According to DFT-r2SCAN, BaSr2O3 in Cmcm has a volume of the unit cell (24 atoms) of 434.7 Å³.
According to DFT-r2SCAN, PtO2F in C222_1, orthorhombic has a volume of the conventional unit cell of 214.2 Å³, a number of atoms in the cell of 16 and a volume per atom of 13.39 Å³.
At the DFT-PBEsol level, the Er-Au compound ErAu5 in F-43m, cubic shows a unit cell volume (24 atoms) of 456.8 Å³.
At the PW91 level, tin(IV) nitride in I-43d, cubic shows a unit cell volume (28 atoms) of 428.0 Å³.
At the PET-MAD-S 1.6 (machine-learned potential) level, the gold mercury gallium sulfide AuHg2GaS4 in I-42m, tetragonal shows a unit-cell volume of 377.3 Å³ and a number of atoms in the cell of 16.
According to r²SCAN+SOC, Ti5HfC3N3 in P4mm, tetragonal has a volume of the unit cell of 122.9 Å³ and a number of formula units Z of 1.
According to r²SCAN+rVV10, K3Ag3P2 in R-3m has a unit-cell volume (hexagonal axes) of 617.3 Å³ and a number of atoms in the cell of 24.
According to SevenNet-0 (machine-learned potential), ZrNbSi2 in R-3m (remark: doubtful: it relaxed to a cell whose proportions differ from the given one's by over 8%) has a cell volume V (hexagonal axes) of 216.5 Å³ and a number of atoms in the cell of 12.
According to DFT-r2SCAN, Sn7SiO16 in Immm has a unit cell volume of 553.0 Å³ and a number of formula units Z of 2.
According to DFT-r2SCAN, the Mg-Al compound MgAl4 in Immm, orthorhombic has a volume of the unit cell (Z = 2) of 171.0 Å³ and a volume per atom of 17.10 Å³.
At the HSE12s level, the Mg-Ti-Pt-Zn compound MgTiPtZn in F-43m, cubic shows a conventional cell volume (16 atoms) of 248.4 Å³.
According to DFT-HSE06, TaCu3Se2S2 in Cmm2, orthorhombic has a unit cell volume (Z = 2) of 363.0 Å³.